DFT results

Calculations on Nd5Ga3 (space group I4/mcm) with DFT (r2SCAN) yield a resistivity times mean free path along worst axis of 56.0 ×10⁻¹⁶ Ω m² and a spin polarisation of current of -7 %.
With hybrid DFT (HSE06), we obtain for RbTl(SH)2 (space group I4/m) a theoretical band gap of 2.8 eV.
Calculations on FeS6F2 (space group P-1, #2) (ferromagnetic configuration) with rev-vdW-DF2 yield a volume of 19 Å³ per atom.
With DFT (r2SCAN), we obtain for barium calcium oxide (BaCa2O3) (space group P-3m1, #164) (at T = 300 K) a cubic forces at classical thermal displacements percent of harmonic of 15, a four phonon percent of heat carrying phonons scattering of 10 and a tunnelling percent of conductivity of 7.
Calculations on MgV2Te4 (space group C2/m) with HISS yield a hole mass (harmonic mean over directions) of 0.174 m_e and a largest spin moment on one atom of 2.151 μB.
With DFT (r2SCAN), we obtain for a (10-10)-oriented surface of strontium zinc fluoride (Sr4Zn3F14) (space group P-62m, #189) (terminated by Zn over 2 F, from the bulk band edges) a surface electron affinity of 1.8 eV.
Calculations on yttrium rhodium copper boride (Y2Rh4Cu2B) (space group I4/mmm, #139) with DFT (r2SCAN) yield a shear modulus of 61.3 GPa, a Young's modulus of 163 GPa, a Poisson ratio of 0.33, a density of 9.07 g/cm³, a hydrostatic bulk modulus of 161 GPa and a universal anisotropy index of 0.30.
With AMSET without the carriers' screening of phonons (r2SCAN's bands fitted to HSE06's, with spin-orbit coupling), we obtain for Zn2AuInTe4 (space group Pmn21) a share of polar phonons in the pure crystal's scattering of holes at 600 K of 95 %, a ratio of the best axis's peak power factor with holes at 600 K by AMSET to the worst axis's at that doping of 1.2, a peak power factor with holes at 600 K by AMSET along the best axis of 14.7 μW/(cm K²), a conductivity with 10¹⁹ holes per cm³ at 600 K by AMSET of 47 S/cm and a mobility with 10¹⁹ holes per cm³ at 600 K by AMSET of 29 cm²/(V s).
Calculations on UCoGa5 (space group P4/mmm) with mBEEF yield a density of states within about 0.4 eV of the Fermi level of 0.896 states/eV per atom.
Calculations on Br substituting for Te in TaSiTe (space group P4/nmm) (1 in 8) with r2SCAN+rVV10 yield a lattice constant a of 3.503 Å, a lattice constant c of 10.17 Å, a mean distance from the doped site to its 4 nearest neighbours of 2.855 Å and a change in volume per atom of -0.569 %.
Calculations on Pt(NH3)2Cl2 (space group P4/mnc) with r2SCAN+rVV10 yield a field gradient Vzz (N) of -2.98 ×10²¹ V/m², a field gradient's asymmetry (N) of 0.10, a quadrupole coupling size (N) of 1.47 MHz, a highest NQR line (N) of 1.14 MHz, a field gradient Vzz (Cl) of 19.9 ×10²¹ V/m² and a field gradient's asymmetry (Cl) of 0.03.
With DFT-PBEsol, we obtain for YCrPd6 (space group P4/mmm) (remark: not the ground state) an elastic constant C44 of 87.03 GPa, a Poisson's ratio (Hill average) of 0.329, a longitudinal speed of sound in a polycrystal of 4.844 km/s, a transverse speed of sound in a polycrystal of 2.446 km/s and an elastic Debye temperature of 327.8 K.
Calculations on Fe3P (space group I-4) with B3LYP yield a formation energy of -0.1 eV per atom. When it is measured, the formation enthalpy is -39 kcal/mol (298 K).
With r2SCAN0, we obtain for Ag4Cl2IBr (space group Aem2, #39) a theoretical band gap of 3.3 eV.
With DFT (r2SCAN), we obtain for the ScZn/zinc telluride (001) interface an interface energy of -0.11 J/m².
Calculations on the (10-17) surface of NaInO2 (space group R-3m) with DFT (r2SCAN) yield a surface energy of 0.9 J/m².